First-principles data

Formula, Space group, System, Method, Result
Ba₂ScFeO₆ (barium scandium iron oxide), "P4/mmm, No. 123", ordered P4/mmm structure with 67% unlike-atom pairs, PBEsol+DMFT, largest lasting moment of a d shell in the paramagnet 3.037 μB; largest instantaneous moment of a d shell 3.287 μB
intermetallic LiPd₂Ni₉, "P3̄m1, No. 164", -, PBEsol+DMFT, largest lasting moment of a d shell in the paramagnet 0.407 μB; largest instantaneous moment of a d shell 1.034 μB; mass enhancement of the quasiparticles 2.646